formula & space group & functional & magnetization M [μB/atom] \\
\hline
orthorhombic TlZnPuS$_3$ & Cmcm, orthorhombic & r2SCAN+rVV10 & 0.83 \\